LaHfPd₂ (P4/mmm, #123)
functional: LDA
remark: doubtful: it includes the strain energy of another functional's geometry
ΔEf: -0.67 eV/atom